Yb(OH)2Cl in Pnma, at 300 K / r2SCAN+rVV10 / cubic anharmonicity of the forces at classical thermal amplitudes as a percentage of the harmonic term 17
PdF2-type magnesium difluoride, calculated at 300 K / DFT (r2SCAN) / cubic anharmonicity of the forces at classical thermal amplitudes as a percentage of the harmonic term 17 / four-phonon scattering as a percentage of all scattering of heat-carrying phonons 6 / percentage of lattice thermal conductivity from wave-like tunnelling 9
Ba2FeS3 in Pnma, at 600 K / r2SCAN+rVV10 / cubic anharmonicity of the forces at classical thermal amplitudes as a percentage of the harmonic term 29 / four-phonon scattering as a percentage of all scattering of heat-carrying phonons 9 / percentage of lattice thermal conductivity from wave-like tunnelling 13
PrY3S6 in P21/m, at 300 K / DFT (r2SCAN) / cubic anharmonicity of the forces at classical thermal amplitudes as a percentage of the harmonic term 17 / four-phonon scattering as a percentage of all scattering of heat-carrying phonons 4 / percentage of lattice thermal conductivity from wave-like tunnelling 7
CsGa3(SeO3)2F6 in P6_3mc, calculated at 300 K / DFT (r2SCAN) / cubic anharmonicity of the forces at classical thermal amplitudes as a percentage of the harmonic term 16 / four-phonon scattering as a percentage of all scattering of heat-carrying phonons 13 / percentage of lattice thermal conductivity from wave-like tunnelling 13
gallium aluminum arsenide (GaAl2As3) in Cc, calculated at 300 K / DFT (r2SCAN) / cubic anharmonicity of the forces at classical thermal amplitudes as a percentage of the harmonic term 16 / four-phonon scattering as a percentage of all scattering of heat-carrying phonons 9
dibismuth tetroxide (BiO2) in C2/c, calculated at 300 K / DFT (r2SCAN) / cubic anharmonicity of the forces at classical thermal amplitudes as a percentage of the harmonic term 15 / four-phonon scattering as a percentage of all scattering of heat-carrying phonons 9 / percentage of lattice thermal conductivity from wave-like tunnelling 6
Mg2Ni3O8 in C2/m, at 600 K / r2SCAN+U / cubic anharmonicity of the forces at classical thermal amplitudes as a percentage of the harmonic term 19 / four-phonon scattering as a percentage of all scattering of heat-carrying phonons 10 / percentage of lattice thermal conductivity from wave-like tunnelling 5
Ta2Ir2InSb in I-42d, at 600 K / DFT (r2SCAN) / cubic anharmonicity of the forces at classical thermal amplitudes as a percentage of the harmonic term 17 / four-phonon scattering as a percentage of all scattering of heat-carrying phonons 7 / percentage of lattice thermal conductivity from wave-like tunnelling 5
EuGa2Si2O8 in P-3, calculated at 300 K / DFT (r2SCAN) / cubic anharmonicity of the forces at classical thermal amplitudes as a percentage of the harmonic term 15 / four-phonon scattering as a percentage of all scattering of heat-carrying phonons 15 / percentage of lattice thermal conductivity from wave-like tunnelling 9
rock salt gallium mononitride, calculated at 300 K / DFT (r2SCAN) / cubic anharmonicity of the forces at classical thermal amplitudes as a percentage of the harmonic term 14 / four-phonon scattering as a percentage of all scattering of heat-carrying phonons 10 / percentage of lattice thermal conductivity from wave-like tunnelling 5
copper(II) aluminate (CuAl2O4) in I4_1/amd, calculated at 300 K / DFT (r2SCAN) / cubic anharmonicity of the forces at classical thermal amplitudes as a percentage of the harmonic term 14 / four-phonon scattering as a percentage of all scattering of heat-carrying phonons 10 / percentage of lattice thermal conductivity from wave-like tunnelling 12
CaFe2Si4O12 in C2, at 600 K / r2SCAN+U / cubic anharmonicity of the forces at classical thermal amplitudes as a percentage of the harmonic term 19 / four-phonon scattering as a percentage of all scattering of heat-carrying phonons 13 / percentage of lattice thermal conductivity from wave-like tunnelling 25
barium calcium tungsten nitride (Ba2CaWN4) in Fddd, calculated at 300 K / DFT (r2SCAN) / cubic anharmonicity of the forces at classical thermal amplitudes as a percentage of the harmonic term 14 / percentage of lattice thermal conductivity from wave-like tunnelling 52
potassium bismuth selenide (K3BiSe3) in P2_13, calculated at 300 K / r2SCAN+rVV10 / cubic anharmonicity of the forces at classical thermal amplitudes as a percentage of the harmonic term 27 / four-phonon scattering as a percentage of all scattering of heat-carrying phonons 8 / percentage of lattice thermal conductivity from wave-like tunnelling 26
ZnMnTeSe in R3m, at 300 K / r2SCAN+rVV10 / cubic anharmonicity of the forces at classical thermal amplitudes as a percentage of the harmonic term 23 / four-phonon scattering as a percentage of all scattering of heat-carrying phonons 20 / percentage of lattice thermal conductivity from wave-like tunnelling 1